DFT results

Q: What does DFT (PBEsol) give for ThCr2Si2-type SrCo2Si2 (at the lattice parameters of LaCo2Si2)?
A: The mean distance to the nearest neighbour is 2.429 Å and the mean distance from the Sr site to its 16 nearest neighbours is 3.155 Å.

Q: What does DFT (PBE) give for CuAu-type NiPt (110) (11.5 Å thick film)?
A: The mean distance to the nearest neighbour is 2.609 Å, the distance between the film's outermost nuclei is 9.556 Å and the shortest distance between two atoms is 2.577 Å.

Task: estimate the DFT (PBEsol) result for beta-tin (space group I4_1/amd) (biaxially strained by +4.5% in the (001) plane, cell otherwise fixed).
Answer: mean distance to the nearest neighbour 3.145 Å, shortest distance from Sn to its first shell of neighbours 3.145 Å and longest distance from Sn to its first shell of neighbours 3.167 Å

Task: estimate the rev-vdW-DF2 result for a sheet of BP (space group P63/mmc) (3 layers).
Answer: mean distance to the nearest neighbour 1.855 Å, height between the outermost atoms 7.166 Å and mean spacing of the layers 3.583 Å

Q: What does DFT (PBEsol) give for Ta2B (ditantalum boride) (space group P-3m1) (at the lattice parameters of Ta2C)?
A: The mean distance to the nearest neighbour is 2.210 Å and the mean distance from the B site to its 6 nearest neighbours is 2.210 Å.

Q: What does r2SCAN+D3(BJ) give for a 2D slab of Hf2SSe3 (space group Pm) (number of layers: 1)?
A: The mean distance to the nearest neighbour is 2.600 Å, the height between the outermost atoms is 3.150 Å, the lattice constant a is 3.722 Å and the lattice constant b is 6.437 Å.

Q: What does DFT (PBEsol) give for HfTaVC2 (space group R3m) (at the lattice parameters of TiTaVC2)?
A: The mean distance to the nearest neighbour is 2.102 Å and the mean distance from the Hf site to its 3 nearest neighbours is 2.158 Å.

Q: What does DFT (PBEsol) give for GeSiC2 (space group R3m) (-3.6% biaxial strain in the (11-20) plane, other dimensions held)?
A: The mean distance to the nearest neighbour is 1.721 Å, the shortest distance from C to its first shell of neighbours is 1.549 Å and the longest distance from C to its first shell of neighbours is 1.549 Å.

Q: What does DFT (PBEsol) give for SrSi (strontium monosilicide) (space group Cmcm) (at the lattice parameters of CaSi)?
A: The mean distance to the nearest neighbour is 2.727 Å and the mean distance from the Sr site to its 15 nearest neighbours is 3.440 Å.

Q: What does DFT (PBEsol) give for antifluorite sodium telluride (-3% [001] uniaxial strain, lateral dimensions fixed)?
A: The mean distance to the nearest neighbour is 3.110 Å, the shortest distance from Te to its first shell of neighbours is 3.110 Å and the longest distance from Te to its first shell of neighbours is 3.110 Å.

Task: estimate the PBE+D3(BJ) result for a 2D slab of InSbTe3 (space group C2/m) (number of layers: 1).
Answer: mean distance to the nearest neighbour 2.961 Å, height between the outermost atoms 7.249 Å, lattice constant a 4.258 Å and lattice constant b 7.236 Å

Q: What does DFT (PBEsol) give for cubic aluminum arsenide (+3% [110] uniaxial strain, lateral dimensions fixed)?
A: The mean distance to the nearest neighbour is 2.473 Å, the shortest distance from As to its first shell of neighbours is 2.473 Å and the longest distance from As to its first shell of neighbours is 2.495 Å.

Q: What does DFT (r2SCAN) give for K2PtBr4 (potassium tetrabromoplatinate(II)) (space group P4/mmm) (biaxially strained by +2% in the (001) plane, cell otherwise fixed)?
A: The mean distance to the nearest neighbour is 2.740 Å, the shortest distance from K to its first shell of neighbours is 3.446 Å and the longest distance from K to its first shell of neighbours is 3.446 Å.

Task: estimate the DFT (PBEsol) result for alpha-nickel(II) sulfide (-2.4% [1-100] uniaxial strain, lateral dimensions fixed).
Answer: mean distance to the nearest neighbour 2.304 Å, shortest distance from Ni to its first shell of neighbours 2.304 Å and longest distance from Ni to its first shell of neighbours 2.537 Å

Q: What does DFT (PBEsol) give for rutile magnesium fluoride (100) (space group P4_2/mnm) (6.9 Å thick film)?
A: The mean distance to the nearest neighbour is 1.939 Å, the distance between the film's outermost nuclei is 6.580 Å and the shortest distance between two atoms is 1.905 Å.

Q: What does DFT (PBEsol) give for Ta (space group Im-3m) (+1% biaxial strain in the (001) plane, other dimensions held)?
A: The mean distance to the nearest neighbour is 2.859 Å, the shortest distance from Ta to its first shell of neighbours is 2.859 Å and the longest distance from Ta to its first shell of neighbours is 2.859 Å.

Task: estimate the DFT (PBEsol) result for CaC2 (calcium carbide) (space group I4/mmm) (biaxially strained by +2.4% in the (100) plane, cell otherwise fixed).
Answer: mean distance to the nearest neighbour 1.714 Å, shortest distance from Ca to its first shell of neighbours 2.611 Å and longest distance from Ca to its first shell of neighbours 2.805 Å

Task: estimate the DFT (PBEsol) result for Sc3InC (space group Pm-3m) (at the lattice parameters of Ti3InC).
Answer: mean distance to the nearest neighbour 2.273 Å and mean distance from the Sc site to its 2 nearest neighbours 2.099 Å

Q: What does DFT (PBEsol) give for Fe4Pd (space group Fmmm) (on the lattice of Fe4Ni)?
A: The mean distance to the nearest neighbour is 2.358 Å and the mean distance from the Pd site to its 8 nearest neighbours is 2.469 Å.

Task: estimate the DFT (PBEsol) result for HfMoTi2N4 (space group I-4m2) (at the lattice parameters of HfZrTi2N4).
Answer: mean distance to the nearest neighbour 2.151 Å and mean distance from the Mo site to its 6 nearest neighbours 2.212 Å

Q: What does DFT (r2SCAN) give for AgTlTe (010) (space group Pnma) (9.7 Å thick film)?
A: The mean distance to the nearest neighbour is 2.895 Å, the distance between the film's outermost nuclei is 7.598 Å and the shortest distance between two atoms is 2.713 Å.

Q: What does DFT (PBEsol) give for In2AlPSb2 (space group I-4m2) (on the lattice of Ga2AlPSb2)?
A: The mean distance to the nearest neighbour is 2.507 Å and the mean distance from the In site to its 4 nearest neighbours is 2.571 Å.

Task: estimate the DFT (PBEsol) result for NiAs2 (nickel diarsenide) (space group Pa-3) (at the lattice parameters of PtAs2).
Answer: mean distance to the nearest neighbour 2.488 Å and mean distance from the Ni site to its 6 nearest neighbours 2.488 Å

Q: What does DFT (PBEsol) give for NiAs-type scandium monotelluride (+2.4% [0001] uniaxial strain, lateral dimensions fixed)?
A: The mean distance to the nearest neighbour is 2.933 Å, the shortest distance from Te to its first shell of neighbours is 2.933 Å and the longest distance from Te to its first shell of neighbours is 2.933 Å.